compound, space group, case, method, computed lowest dipole-allowed excitonic transition energy (using the G_0W_0 gap) [eV]
P2TeO7, P-1, gap: G0W0, "the Bethe-Salpeter equation (on r2SCAN's bands, from G0W0's gap)", 5.81